| Formula | Symmetry | Case | experimental value | Functional | Remark | Result |
|---|---|---|---|---|---|---|
| Pt₃In₂ | P6₃/mmc | electron transport | - | r2SCAN + SOC | The undoped crystal's own electrons and holes change the coefficient by 10 μV/K or more up to 10²¹ per cm³ at 300 K, up to 10²¹ at 600 K and up to 10²¹ at 900 K, and the second set's often at heavier doping and lower temperature too. Those values, of which some even have their sign reversed, hang on the overlap, and on giving electrons and holes the same relaxation time | thermopower at 900 K for a doping level of 1e+18 cm⁻³ -8 μV/K; thermopower at 900 K for a doping level of 1e+19 cm⁻³ -8 μV/K; thermopower at 900 K for a doping level of 1e+20 cm⁻³ -10 μV/K; thermopower at 900 K for a doping level of 1e+21 cm⁻³ -30 μV/K |
| La2Mo2O9 | P1 | - | - | DFT-r2SCAN | - | highest LO frequency of the IR-active modes 956 cm⁻¹ |
| LaAs2 | Cc | Te on As's site, site 4a at 0.2 0.38 0.1 | - | r2SCAN with HSE06 band edges | further charges may be stable | donor level (+/0) above E_v 1.04 eV; donor level (+/0) below E_c 0.01 eV |
| Ho₅Au₂Bi | I4/mcm | - | - | DFT-r2SCAN | - | ΔH_f -0.8 eV per atom |
| K2AgAuSe2 | P-6m2 | - | - | WC | - | ΔH_f -0.7 eV per atom |
| NbS₂ | - | atomically thin sheet, uniaxial strain ε_yy = +1%, y in-plane and ⊥ shortest lattice vector | - | PET-OMat-S (machine-learned potential) | without LO-TO splitting | maximum zone-center phonon frequency (no LO-TO splitting) 377 cm⁻¹ |
| CaNiSn | C2/m | - | - | DFT-r2SCAN | - | ω_p 3.59 eV; square root of the mean-square Fermi velocity 4.37 ×10⁵ m/s; ρ_0λ product 18.6 ×10⁻¹⁶ Ω m²; minimum plasma frequency 2.74 eV; maximum plasma energy ħω_p 4.02 eV; best-axis ρλ 14.4 ×10⁻¹⁶ Ω m² |
| MgSc2Au | Fm-3m | - | - | DFT-PBEsol | - | Debye temperature derived from elastic moduli 279.2 K |
| NiAs-type MgTe | P6₃/mmc | - | MgTe (phase not stated): band gap = 3.49 eV; MgTe (zincblende, F-43m): band gap = 3.4 eV (direct, low temperature) | DFT-HSE06 | - | computed minimum direct band gap 2.81 eV; computed band-gap energy (incl. SOC) 1.24 eV; computed smallest direct gap including spin–orbit coupling (SOC) 2.55 eV |
| CdIn₂Cl₄ | Pbam | - | - | r2SCAN+rVV10 | - | electron effective mass m* 0.52 m0 |
| Rb4Ni3F10 | I4/mmm | - | - | r2SCAN+U | - | energy above hull (E_hull) 0.0 meV/atom; calculated density 4.70 g cm⁻³ |
| Lu₂Mo₃O₁₂ | Pbcn | Zr atom occupying a Lu lattice site (ZrLu) | - | DFT-HSE06 | further charges may be stable | donor level (+/0) above E_v 4.94 eV; donor level (+/0) below E_c 0.54 eV |